First-principles data

With r2SCAN meta-GGA, we obtain for SrRhPdAs2 (strontium rhodium palladium arsenide) [I-4m2] an energy above hull of 76 meV/atom, a cohesive energy of 4.22 eV/atom, a states at Fermi level of 0.68 per eV per atom, an unenhanced Sommerfeld coefficient of 8.05 mJ/(mol K²) and a density of 7.52 g/cm³. Experiment gives unstrained NbSe2 (P63/mmc) a Sommerfeld coefficient of 20.49 mJ/(mol K²). Calculations on 1T-niobium diselenide (NbSe2) (ε_[1-100] = +2.4%, uniaxial) with PBEsol+DMFT yield an electronic heat capacity coefficient γ of 5.187 mJ/(mol K²). Calculations on CaLaAgIn intermetallic [F-43m] with r2SCAN meta-GGA yield an energy above hull of 15 meV/atom, a cohesive energy of 3.30 eV/atom, a states at Fermi level of 0.68 per eV per atom, an unenhanced Sommerfeld coefficient of 6.44 mJ/(mol K²) and a density of 5.89 g/cm³. With r2SCAN meta-GGA, we obtain for Ba2Ag3Ga5 intermetallic [P-4m2] an energy above hull of 34 meV/atom, a cohesive energy of 3.05 eV/atom, a states at Fermi level of 0.41 per eV per atom, an unenhanced Sommerfeld coefficient of 9.8 mJ/(mol K²) and a density of 6.76 g/cm³.